Simulation summary

Pb3PdO4 (I4/mmm); WC; cell volume V (Z = 2) 255.5 Å³